Calculated properties

We ran r2SCAN on tetragonal TiTa2Rh [No. 99] and found that its resistivity–mean free path product along the worst axis is 20.6 ×10⁻¹⁶ Ω m².
We ran r2SCAN on tetragonal Sr2Pt4InSn3 [No. 115] and found that its resistivity–mean free path product along the worst axis is 33.2 ×10⁻¹⁶ Ω m².
When rhombohedral HfZrCTe [No. 160] is calculated with r2SCAN, the resistivity–mean free path product along the worst axis is 57.1 ×10⁻¹⁶ Ω m².
When rhombohedral La6CoIrPt2 [No. 146] is calculated with r2SCAN, the resistivity–mean free path product along the worst axis is 38.3 ×10⁻¹⁶ Ω m².
We ran r2SCAN on hexagonal Y6Ag2Ge [No. 189] and found that its resistivity–mean free path product along the worst axis is 56.8 ×10⁻¹⁶ Ω m² and its charge-current spin polarization Pj is 11 %.
When rhombohedral RhTi3Se6 [No. 148] is calculated with r2SCAN, the resistivity–mean free path product along the worst axis is 26.7 ×10⁻¹⁶ Ω m².
We ran r2SCAN on monoclinic Ir2InSi [No. 10] and found that its resistivity–mean free path product along the worst axis is 19.5 ×10⁻¹⁶ Ω m².
We ran r2SCAN on La5CoAg2 [Pbam] and found that its resistivity–mean free path product along the worst axis is 36.0 ×10⁻¹⁶ Ω m² and its charge-current spin polarization Pj is 5 %.
When orthorhombic Ag4Au3In [No. 71] is calculated with r2SCAN, the resistivity–mean free path product along the worst axis is 15.6 ×10⁻¹⁶ Ω m².
We ran r2SCAN on tetragonal CoPd9Cu2 [No. 123] and found that its resistivity–mean free path product along the worst axis is 9.01 ×10⁻¹⁶ Ω m² and its charge-current spin polarization Pj is 34 %.
We ran r2SCAN on tetragonal Sc5CoAu4 [No. 123] and found that its resistivity–mean free path product along the worst axis is 34.2 ×10⁻¹⁶ Ω m².
When BaMgGe [P4/nmm] is calculated with r2SCAN, the resistivity–mean free path product along the worst axis is 302 ×10⁻¹⁶ Ω m².
When monoclinic ZrAgZn [No. 12] is calculated with r2SCAN, the resistivity–mean free path product along the worst axis is 19.1 ×10⁻¹⁶ Ω m².
When tetragonal Ru2TaIn [No. 123] is calculated with r2SCAN, the resistivity–mean free path product along the worst axis is 134 ×10⁻¹⁶ Ω m².
When Cr4CoIr3 [I4/mmm] is calculated with r2SCAN, the resistivity–mean free path product along the worst axis is 15.4 ×10⁻¹⁶ Ω m².
We ran r2SCAN on tetragonal MgAgGa [No. 107] and found that its resistivity–mean free path product along the worst axis is 40.1 ×10⁻¹⁶ Ω m².
When V3Ga [Cmcm] is calculated with r2SCAN, the resistivity–mean free path product along the worst axis is 28.9 ×10⁻¹⁶ Ω m².
We ran r2SCAN on tetragonal MnPd4Pt4 [No. 139] and found that its resistivity–mean free path product along the worst axis is 8.30 ×10⁻¹⁶ Ω m² and its charge-current spin polarization Pj is 18 %.
We ran r2SCAN on tetragonal VFe2Pt [No. 123] and found that its resistivity–mean free path product along the worst axis is 14.5 ×10⁻¹⁶ Ω m² and its charge-current spin polarization Pj is -49 %.
When monoclinic Hf3Ni2Rh2As4 [No. 6] is calculated with r2SCAN, the resistivity–mean free path product along the worst axis is 66.7 ×10⁻¹⁶ Ω m².
When orthorhombic Ti2NbGa3 [No. 65] is calculated with r2SCAN, the resistivity–mean free path product along the worst axis is 13.4 ×10⁻¹⁶ Ω m².
When AuGeS [Pca21] is calculated with r2SCAN, the resistivity–mean free path product along the worst axis is 47.5 ×10⁻¹⁶ Ω m².
When Zr6AuC4 [Cmcm] is calculated with r2SCAN, the resistivity–mean free path product along the worst axis is 57.4 ×10⁻¹⁶ Ω m².
We ran r2SCAN on orthorhombic TiNbRu [No. 63] and found that its resistivity–mean free path product along the worst axis is 24.5 ×10⁻¹⁶ Ω m².
We ran r2SCAN on C14 CaAl2 and found that its resistivity–mean free path product along the worst axis is 17.7 ×10⁻¹⁶ Ω m².
We ran r2SCAN on NiCu3 [I4/mmm] and found that its resistivity–mean free path product along the worst axis is 8.83 ×10⁻¹⁶ Ω m².
When tetragonal Ba5AgSi2 [No. 140] is calculated with r2SCAN, the resistivity–mean free path product along the worst axis is 47.8 ×10⁻¹⁶ Ω m² and the charge-current spin polarization Pj is -2 %.
When Hf3Ga5 [Cmcm] is calculated with r2SCAN, the resistivity–mean free path product along the worst axis is 24.1 ×10⁻¹⁶ Ω m².
When monoclinic Rh2GaAs [No. 14] is calculated with r2SCAN, the resistivity–mean free path product along the worst axis is 35.1 ×10⁻¹⁶ Ω m².
We ran r2SCAN on orthorhombic Ca12MgAg5 [No. 71] and found that its resistivity–mean free path product along the worst axis is 25.3 ×10⁻¹⁶ Ω m².
When orthorhombic VNi2Pt5 [No. 55] is calculated with r2SCAN, the resistivity–mean free path product along the worst axis is 17.7 ×10⁻¹⁶ Ω m² and the charge-current spin polarization Pj is 5 %.
When tetragonal Zr4AgIn3 [No. 139] is calculated with r2SCAN, the resistivity–mean free path product along the worst axis is 28.3 ×10⁻¹⁶ Ω m².